First-principles data

PET-OMat-S (machine-learned potential) gives tetragonal Mo2IrCu (No. 99) a volume of 14.6 Å³ per atom. r2SCAN+rVV10 predicts that a (001)-oriented surface of triclinic NbSe2Cl2 (No. 2) has a surface semilocal electron affinity of 4.15 eV and a surface semilocal ionisation energy of 5.26 eV. r2SCAN+rVV10 gives Na3TlBr4 (R-3m) a formation energy of -1.57 eV per atom. r2SCAN+rVV10 predicts that K2RhP2 (Cmcm) has a magnetic moment of 0.00 μB per atom. r²SCAN gives rhombohedral Al2TiVO6 (No. 148) a largest atomic moment of 1.77 μB, a magnetisation of 0.00 T and a lead of parallel spins over the best other order of -334 meV per magnetic atom. LDA predicts that ZrSi2-type HfSi2 has a density of states within about 0.2 eV of the Fermi level of 0.229 states/eV per atom. r²SCAN predicts that tetragonal ordered TlI1.5Br0.5 (No. 107) has an electronic permittivity of 5.68, a lowest optical vibration at Γ of 17 cm⁻¹ and a highest vibration at Γ, with the longitudinal shift of 168 cm⁻¹. PBEsol+DMFT at 600 K, paramagnetic gives monoclinic Y2Mn2O5 (No. 12) (double counting: following, kelvin: 600) a gap of the paramagnet by DMFT of 3.9 eV, a paramagnet's largest lasting local moment along one axis by DMFT of 4.8 μB and a largest instantaneous local moment along one axis by DMFT of 4.85 μB.